{"compound": "Rb2ReI2Br4", "space_group": "I4/m", "method": "r²SCAN+rVV10", "Re–Br nearest-neighbor distance [Å]": 2.52, "Re–I nearest-neighbor distance [Å]": 2.74, "Rb–Br nearest-neighbor distance [Å]": 3.63}
{"compound": "Mg2As2O7·2H2O", "space_group": "P21/c", "method": "r2SCAN", "H–O nearest-neighbor distance [Å]": 0.97, "As–O nearest-neighbor distance [Å]": 1.65, "Mg–O nearest-neighbor distance [Å]": 2.04}
{"compound": "CuAlCl5", "space_group": "C2/c", "method": "r²SCAN+rVV10", "Al–Cl nearest-neighbor distance [Å]": 2.11, "Cu–Cl nearest-neighbor distance [Å]": 2.30}
{"compound": "BaInOsO6", "space_group": "P312", "method": "r2SCAN", "Os–O nearest-neighbor distance [Å]": 1.88, "In–O nearest-neighbor distance [Å]": 2.15, "Ba–O nearest-neighbor distance [Å]": 2.73}
{"compound": "Ti6RhPd", "space_group": "Cmmm", "method": "r2SCAN", "Ti–Rh nearest-neighbor distance [Å]": 2.68, "NN Ti–Ti separation [Å]": 2.73, "Ti–Pd nearest-neighbor distance [Å]": 2.77}
{"compound": "CrZn3", "space_group": "Cmcm", "method": "r2SCAN", "NN Zn–Zn separation [Å]": 2.67, "Cr–Zn nearest-neighbor distance [Å]": 2.69}
{"compound": "Na3B20", "space_group": "Cmmm", "method": "r2SCAN", "NN B–B separation [Å]": 1.64, "Na–B nearest-neighbor distance [Å]": 2.67}
{"compound": "Sc4RhCu2Ga", "space_group": "R-3m", "method": "r2SCAN", "Sc–Rh nearest-neighbor distance [Å]": 2.74, "Sc–Cu nearest-neighbor distance [Å]": 2.77, "Sc–Ga nearest-neighbor distance [Å]": 2.85}
{"compound": "Ti6PtBi2", "space_group": "P-62m", "method": "r2SCAN", "Ti–Pt nearest-neighbor distance [Å]": 2.55, "Ti–Bi nearest-neighbor distance [Å]": 2.87}
{"compound": "Ba2ScPd4Sb3", "space_group": "P-4m2", "method": "r2SCAN", "Pd–Sb nearest-neighbor distance [Å]": 2.71, "Sc–Pd nearest-neighbor distance [Å]": 2.74, "Ba–Pd nearest-neighbor distance [Å]": 3.52}
{"compound": "Ba6RhN2I3", "space_group": "C2/m", "method": "r²SCAN+rVV10", "Ba–N nearest-neighbor distance [Å]": 2.81, "Ba–Rh nearest-neighbor distance [Å]": 3.01, "Ba–I nearest-neighbor distance [Å]": 3.54}
{"compound": "Hf3Pd12Al", "space_group": "P4/mmm", "method": "r2SCAN", "Pd–Al nearest-neighbor distance [Å]": 2.75, "NN Pd–Pd separation [Å]": 2.75, "Hf–Pd nearest-neighbor distance [Å]": 2.76}
{"compound": "CaNi2Zn3", "space_group": "P6/mmm", "method": "r2SCAN", "Ni–Zn nearest-neighbor distance [Å]": 2.47, "Ca–Ni nearest-neighbor distance [Å]": 3.01}
{"compound": "TlUBr5", "space_group": "C2/c", "method": "r²SCAN+U", "U–Br nearest-neighbor distance [Å]": 2.72, "Tl–Br nearest-neighbor distance [Å]": 3.33}
{"compound": "SrAg2PbCl8", "space_group": "P-1", "method": "r²SCAN+rVV10", "Ag–Cl nearest-neighbor distance [Å]": 2.45, "Pb–Cl nearest-neighbor distance [Å]": 3.00, "Sr–Cl nearest-neighbor distance [Å]": 3.00}
{"compound": "CaZrSiO5", "space_group": "C2/c", "method": "r2SCAN", "Si–O nearest-neighbor distance [Å]": 1.64, "Zr–O nearest-neighbor distance [Å]": 2.01, "Ca–O nearest-neighbor distance [Å]": 2.21}